First-principles data

## Ni5Al4Ge [P4/mmm]
PBEsol+DMFT results
electronic heat capacity coefficient γ: 9.22 mJ/(mol K²)

## IrNiGe4 [P4/mmm]
PBEsol+DMFT results
electronic heat capacity coefficient γ: 4.524 mJ/(mol K²)

## Nb2WAl [Fm-3m]
PBEsol+DMFT results
electronic heat capacity coefficient γ: 13.464 mJ/(mol K²)

## RhZn2Al6 [P-62m]
PBEsol+DMFT results
electronic heat capacity coefficient γ: 6.111 mJ/(mol K²)

## WRh2Ga [I4/mmm]
PBEsol+DMFT results
electronic heat capacity coefficient γ: 7.260 mJ/(mol K²)

## Ir3RhCo6 [P3m1]
PBEsol+DMFT results
electronic heat capacity coefficient γ: 126.1 mJ/(mol K²)

## Co3PtCu4 [P2/m]
PBEsol+DMFT results
electronic heat capacity coefficient γ: 162.72 mJ/(mol K²)

## MgPt4Ni2Pd2 [Imm2]
PBEsol+DMFT results
electronic heat capacity coefficient γ: 39.627 mJ/(mol K²)